DFT results

Task: estimate the EAM (force field) result for hcp gold.
Answer: cell volume V (2 atoms) 34.06 Å³

Task: estimate the DFT-PBE result for GeSiCSn in Pmm2.
Answer: volume of the unit cell (Z = 1) 74.49 Å³

Q: What does r2SCAN+rVV10 give for Cs2PdI2Br4 in I4/mmm?
A: The unit-cell volume is 629.1 Å³, the number of atoms in the cell is 18 and the volume per atom is 34.95 Å³.

Task: estimate the DFT-HSE06 result for CaNiScO4 in P21/c.
Answer: conventional cell volume 313.0 Å³, number of formula units Z 4 and volume per atom 11.18 Å³

Q: What does optB86b-vdW give for CaPd2As4 in I4/mmm?
A: The volume of the conventional unit cell is 321.1 Å³ and the number of atoms in the cell is 14.

Task: estimate the DFT-r2SCAN result for Ba2Ga3Ge5 in P-4m2.
Answer: unit cell volume (10 atoms) 231.9 Å³

Q: What does rVV10 give for TiMoSe4 in P-6m2?
A: The unit-cell volume (Z = 1) is 132.8 Å³.

Task: estimate the PET-OMat-S (machine-learned potential) result for TiHf2CN2 in P-3m1.
Answer: cell volume 67.89 Å³ and number of atoms in the cell 6

Q: What does DFT-r2SCAN give for Ag2HgSiS2Se2 in Fmm2?
A: The cell volume (Z = 4) is 772.2 Å³ and the volume per atom is 24.13 Å³.

Q: What does PET-OMAD-S (machine-learned potential) give for NbV4Si3 in I4/mcm?
A: The unit cell volume (32 atoms) is 428.9 Å³.

Task: estimate the revTPSS result for Fe4ZnAl3 in I4/mmm.
Answer: unit-cell volume (Z = 2) 188.2 Å³ and volume per atom 11.76 Å³

Task: estimate the DFT-HSE06 result for Cu2GaAlSe2S2 in C2.
Answer: volume of the unit cell 325.8 Å³ and number of formula units Z 2

Q: What does PET-MAD-S 1.6 (machine-learned potential) give for magnesium indium sulfide in I-4?
A: The unit cell volume is 357.6 Å³, the number of atoms in the cell is 14 and the volume per atom is 25.54 Å³.

Task: estimate the DFT-HSE06 result for GaBAs2 in P3m1.
Answer: cell volume V (4 atoms) 72.13 Å³

Q: What does CHGNet 0.3.0 (machine-learned potential) give for Ni3Pt4Cu in P4/mmm?
A: The unit cell volume (Z = 1) is 107.8 Å³.

Q: What does DFT-r2SCAN give for Sr8Ni2GeSi in P-6m2?
A: The unit cell volume is 472.3 Å³ and the number of formula units Z is 1.

Q: What does DFT-PBE give for BaZn2Sn2 in P4/nmm?
A: The unit-cell volume (10 atoms) is 263.0 Å³ and the volume per atom is 26.30 Å³.

Q: What does DFT-r2SCAN give for AuCuBr6 in R-3?
A: The volume of the conventional unit cell (hexagonal axes) is 646.5 Å³ and the number of formula units Z is 3.

Q: What does DFT-r2SCAN give for TlCuTiTe3 in P21/m?
A: The unit-cell volume is 334.8 Å³ and the number of atoms in the cell is 12.

Task: estimate the DFT-r2SCAN result for YAgSnS3 in C2/m.
Answer: unit cell volume (24 atoms) 543.4 Å³

Q: What does PET-OMAD-S (machine-learned potential) give for rock-salt rubidium iodide?
A: The volume of the unit cell is 388.2 Å³ and the number of formula units Z is 4.

Q: What does DFT-PBE give for TiSnSi2O8 in Imm2?
A: The volume of the conventional unit cell (24 atoms) is 236.1 Å³.

Q: What does DFT-r2SCAN give for V6Mo3ZnSn2 in Immm (remark: doubtful)?
A: The unit-cell volume (Z = 2) is 371.0 Å³.

Q: What does PET-OMat-S (machine-learned potential) give for InAlPAs in P3m1?
A: The cell volume V is 99.63 Å³ and the number of formula units Z is 1.